TaTi3Au2 [Amm2] was studied in r²SCAN+D3(BJ)-ATM+SOC, where its unit cell volume (12 atoms) equals 202.1 Å³.

Within DFT (LDA), Pb2OSe [P-4m2] is found to have a conventional cell volume of 91.65 Å³, a number of atoms in the cell of 4 and a volume per atom of 22.91 Å³.

Within DFT (PBEsol), rock-salt GeC [Fm-3m] is found to have a cell volume V (Z = 4) of 81.97 Å³.

monoclinic TiIrO4 [P21/c, no. 14] was studied in DFT (PBEsol), where its volume of the unit cell equals 126.2 Å³ and its number of formula units Z equals 2.

Within DFT (PBE), tetragonal CuGaTi2S6 [P4/mmm, no. 123] is found to have a conventional cell volume of 209.5 Å³, a number of formula units Z of 1 and a volume per atom of 20.95 Å³.

Within DFT (r2SCAN), monoclinic CdIn2SiAs3P [Cm, no. 8] is found to have a volume of the unit cell (Z = 2) of 407.3 Å³ and a volume per atom of 25.46 Å³.

Within r²SCAN+rVV10, ScPaF8 [Pm-3m] is found to have a conventional cell volume of 125.9 Å³ and a number of atoms in the cell of 10.

trigonal CsBiTeO6 [P312, no. 149] was studied in DFT (r2SCAN), where its volume of the conventional unit cell (Z = 1) equals 173.5 Å³.